Compound	Symmetry	Functional	Result
tetragonal PdPtSi	No. 129	MACE-MPA-0 (machine-learned potential)	volume of the unit cell 91.84 Å³; number of formula units Z 2
cuspidine-type Pr4Ga2O9	-	r²SCAN	volume of the unit cell (60 atoms) 959.4 Å³; volume per atom 15.99 Å³
cubic Ru2GeSi	No. 225	LDA	volume of the unit cell 203.3 Å³; number of formula units Z 4
monoclinic CuTe2I	No. 14	r2SCAN+rVV10	volume of the unit cell (Z = 4) 501.4 Å³
LaIrBiO6	P312	r²SCAN	volume of the unit cell 132.7 Å³; number of formula units Z 1; volume per atom 14.74 Å³
fluorite-type AmO2	-	GGA-PBEsol	volume of the unit cell 150.5 Å³; number of formula units Z 4
trigonal Cu6Ru6NbIr3	No. 156	GGA-PBEsol	volume of the unit cell 210.3 Å³; number of formula units Z 1
tetragonal Ba2TiNbO6	No. 123	GGA-PBEsol	volume of the unit cell 130.4 Å³; number of atoms in the cell 10
orthorhombic MgHf2Zr	No. 25	GGA-PBEsol	volume of the unit cell 257.4 Å³; number of formula units Z 3; volume per atom 21.45 Å³
Li4In2PbSn	R-3m	SevenNet-l3i5 (machine-learned potential)	volume of the unit cell (hexagonal axes, Z = 3) 495.7 Å³; volume per atom 20.65 Å³
orthorhombic Mg3PtAu	No. 69	r²SCAN	volume of the unit cell 738.4 Å³; number of atoms in the cell 40
triclinic Rb2CuGaI6	No. 1	r2SCAN+rVV10	volume of the unit cell (10 atoms) 410.7 Å³
Ca2VWO6	P21/c	r²SCAN	volume of the unit cell 230.6 Å³; number of atoms in the cell 20; volume per atom 11.53 Å³
tetragonal NbVB	No. 139	r²SCAN	volume of the unit cell (Z = 4) 144.6 Å³
ScIn2AlN4	Pmm2	r2SCAN+D3(BJ)-ATM	volume of the unit cell 89.76 Å³; number of formula units Z 1
rhombohedral SnGeF2I2	No. 166	rev-vdW-DF2	volume of the unit cell (hexagonal axes) 451.7 Å³; number of formula units Z 3
tetragonal CoZnTe2	No. 115	GGA-PBEsol	volume of the unit cell (Z = 1) 101.8 Å³
orthorhombic Sn5Zn2Se3Te4	No. 44	PET-MAD-S 1.6 (machine-learned potential)	volume of the unit cell 802.3 Å³; number of atoms in the cell 28
monoclinic ordered Sn0.25Ge0.125Si0.625	No. 8	PET-OMAD-S (machine-learned potential)	volume of the unit cell (16 atoms) 377.2 Å³
monoclinic In5AlAs4Sb2	No. 6	GGA-PBEsol	volume of the unit cell (Z = 1) 353.0 Å³
Al4As3Sb	I212121	vdW-DF3-opt2	volume of the unit cell (32 atoms) 790.1 Å³
FrPtO2	Cmcm	PET-MAD-S 1.6 (machine-learned potential)	volume of the unit cell 412.1 Å³; number of atoms in the cell 16; volume per atom 25.76 Å³
monoclinic TaNbO5	No. 8	PET-MAD-S 1.6+D3(BJ) (machine-learned potential)	volume of the unit cell 193.3 Å³; number of formula units Z 2
rhombohedral IrRhNi2Al4	No. 166	MACE-MPA-0 (machine-learned potential)	volume of the unit cell (hexagonal axes) 312.8 Å³; number of formula units Z 3; volume per atom 13.03 Å³